DFT results

BBr3O7Pb7 (C2/c) by DFT-HSE06 → formation energy from the elements -1.34 eV per atom
AlHfBO5 (P21/c) by DFT-r2SCAN → formation energy from the elements -3.09 eV per atom